Crystal  Space group  Theory  RPBE molecular adsorption energy of N2 [eV]
AlMoSi(11-21) surface  P3212  RPBE  -0.66
AlNi2La2(011) surface  Immm  RPBE  -1.10